Computed values

With HSE06, we obtain for the (001) surface plane of MgMnGe2O6 (C2/c) (2 O termination above O, from the bulk band edges) a surface ionization potential of 6.64 eV.
Calculations on the (10-11) surface plane of ZnMoN2 (P63mc) (Mo termination above N) with r2SCAN yield a vacuum work function of 4.52 eV.
With PBEsol, we obtain for Ir2Pt3Cu2 (R3m) a formation energy per atom of 0.05 eV per atom.
With r2SCAN+D3(BJ), we obtain for Hf6ZrTiO2 (P4/mmm) an electronic DOS in a window of about ±0.2 eV centered on the Fermi energy of 0.686 states/eV per atom.
With r2SCAN+rVV10 with HSE06 band edges, we obtain for a vacant bromine site in SrThBr6 (Pmma) (site 2f at 0.25 0.5 0.05, in the growth that favours it most) (remark: further charges may be stable) a formation energy with the Fermi level at midgap of -0.76 eV.
With HSE06+SOC, we obtain for valence-band holes in Sr3Co(CN)3 (P63/m) a S at carrier concentration 1e+18 cm⁻³ and T = 300 K of 773 μV K⁻¹, a S at carrier concentration 1e+19 cm⁻³ and T = 300 K of 574 μV K⁻¹, a S at carrier concentration 1e+20 cm⁻³ and T = 300 K of 375 μV K⁻¹ and a S at carrier concentration 1e+21 cm⁻³ and T = 300 K of 172 μV K⁻¹.
Calculations on vacancy-mediated manganese diffusion on the nickel sublattice in fcc nickel with r2SCAN yield a three-dimensional migration energy of 1.23 eV, a max. E_TS over solute jumps of 0.81 eV, an activation energy of diffusion of 2.74 eV, an E_f^vac of 1.52 eV and a vacancy–solute binding energy (positive values indicate attraction) of 0.01 eV. Experiment gives Ni (Fm-3m) an activation energy of diffusion of 2.9054 eV (for Mn, dilute solute, diffusion couple).
With r2SCAN, we obtain for Mg6Ag5Zn (P2/m) a mean Bader effective charge Q_B of Mg of 1.55 e, a mean Bader effective charge Q_B of Ag of -1.59 e and a mean Bader effective charge Q_B of Zn of -1.34 e.
With r2SCAN, we obtain for KCu2VSe4 (Ama2) an incompressibility of 24 GPa.
With r2SCAN, we obtain for Ca2Ni2RhGe2 (Pmma) a reflectivity for light of wavelength 450 nm of 50 %, a reflectivity for light of wavelength 550 nm of 53 %, a reflectivity for light of wavelength 633 nm of 56 % and a reflectivity for light of wavelength 650 nm of 56 %.
With r2SCAN+rVV10 with HSE06 band edges, we obtain for lithium at an interstitial site in 1T-hafnium disulphide (in the growth that favours it most) a defect formation energy at the valence band maximum (q = +1) of -1.67 eV and a defect formation energy at the valence band maximum (q = 0) of 0.16 eV.
With r2SCAN, we obtain for U2Mn2C3 (C2/m) a bare plasma frequency ω_pl of 1.53 eV, a square root of the mean-square Fermi velocity of 1.34 ×10⁵ m/s, a ρλ of 30.6 ×10⁻¹⁶ Ω m², a minimum plasma frequency of 0.96 eV, a largest principal value of ω_p of 2.10 eV and a ρλ along the most favorable axis of 18.2 ×10⁻¹⁶ Ω m².
Calculations on molybdenum(VI) oxide (P63/m) with r2SCAN yield an electron m* (∥ c) of 2.2 m₀.
Calculations on Mo2TeSe3 (P3m1) with rev-vdW-DF2 yield a net spin moment of 0.00 μB/atom.
Calculations on K2Sc2TeS6 (C2/m) with r2SCAN+rVV10 yield a closest Sc–S contact distance of 2.60 Å, a closest Te–S contact distance of 2.64 Å and a closest K–S contact distance of 3.15 Å.
Calculations on BaSrMnTeO6 (F-43m) with r2SCAN (remark: not the ground state; doubtful: the cell and its end members may not have kept one structure) yield an E_mix (ref. Ba2MnTeO6 and Sr2MnTeO6, both Fm-3m) of 6.163 meV atom⁻¹.
With r2SCAN, we obtain for Ba3ZrSn2O9 (P-3m1) a m_e* (DOS) of 0.36 m₀, a conduction band effective density of states N_c at 300 K of 5.4e+18 per cm³, an energy separation between the two lowest conduction bands of 1.55 eV, an effective hole mass of 2.0 m₀, an effective hole mass for density of states calculations of 6.5 m₀ and a N_V (300 K) of 4.2e+20 per cm³.
Calculations on an antimony dopant on a phosphorus site (site 2 of 3) in ordered AlP0.6As0.4 (Cm) (1 in 15) with HSE06 yield a calculated maximum gap around the Fermi energy of 2.031 eV and a calculated energy of the lowest unoccupied state relative to the highest occupied state of 2.031 eV.
With PET-OMat-S (machine-learned potential), we obtain for Mo6RuCo (Pm-3) a V/N of 15.0 Å^3/atom.
Calculations on CuBr2·4H2O (P21/c) with r2SCAN+U+rVV10 yield a formation energy per atom of -0.96 eV per atom. Experiment gives CuBr2(H2O)4 (phase not stated) a formation enthalpy of -317 kcal/mol (single crystal, 298 K).
With HSE06, we obtain for B4CN4 (Cm) a calculated energy band gap of 2.38 eV.
With r2SCAN+U, we obtain for MgMnV(PO4)2F2 (P-1) (at 300 K) a κ_ph ∥ a of 4.8 W/(m K), a LTC along the b-axis of 7.5 W/(m K) and a lattice thermal conductivity along [001] of 5.6 W/(m K).
With r2SCAN, we obtain for TiPt2Cu (I4/mmm) a lattice parameter a of 3.922 Å, a c-axis lattice parameter of 7.402 Å, a density ρ of 14.63 g/cc and an average distance from each atom to its closest neighbor of 2.696 Å.
Calculations on TiAu4Al (Cmmm) with r2SCAN yield a mean Bader effective charge Q_B of Ti of 1.60 e, a mean Bader effective charge Q_B of Au of -0.87 e and a mean Bader effective charge Q_B of Al of 1.89 e.